RbKTcCl6 [No. 163] | r²SCAN+rVV10 | formation energy from the elements -1.64 eV atom⁻¹